DFT results

copper(I) tetrafluoroborate (CuBF4) (P21/c) by r2SCAN → 50 K vibrational entropy 21.6 J/(mol K), 100 K vibrational entropy 54.6 J/(mol K), 200 K vibrational entropy 105.6 J/(mol K), 298 K vibrational entropy 144.6 J/(mol K), 600 K vibrational entropy 229.2 J/(mol K), 1000 K vibrational entropy 300.0 J/(mol K)
TaPd2 (I4/mmm) by r²SCAN, harmonic, at constant volume → C_v (r2SCAN, harmonic, T = 298 K) 72.0 J/(mol K)
TiTa2NbC4 (P4mm) by PBEsol+DMFT → Sommerfeld coefficient γ 6.856 mJ/(mol K²)
Zr2Rh (Cmcm) by r2SCAN → distance to the convex hull 45 meV/atom, cohesive energy (E_coh) 6.15 eV atom⁻¹, density of states at the Fermi level 0.77 per eV per atom, unenhanced Sommerfeld coefficient γ 5.43 mJ/(mol K²), mass per unit volume 8.24 g cm⁻³
TiMnCo2 (P4/mmm) by r2SCAN → distance to the convex hull 0.0 meV/atom, cohesive energy (E_coh) 4.72 eV atom⁻¹, density of states at the Fermi level 0.22 per eV per atom, unenhanced Sommerfeld coefficient γ 2.08 mJ/(mol K²), mass per unit volume 7.34 g cm⁻³
OsFeP2 (P21/m) by PBEsol+DMFT → Sommerfeld coefficient γ 3.436 mJ/(mol K²)
CaY2Au3 (P4/mmm) by r2SCAN → distance to the convex hull 33 meV/atom, cohesive energy (E_coh) 4.32 eV atom⁻¹, density of states at the Fermi level 0.59 per eV per atom, unenhanced Sommerfeld coefficient γ 8.28 mJ/(mol K²), mass per unit volume 9.62 g cm⁻³, ΔE_f with SOC -0.915 eV atom⁻¹
LuY2Co9 (R-3m) by PBEsol+DMFT → Sommerfeld coefficient γ 93.67 mJ/(mol K²)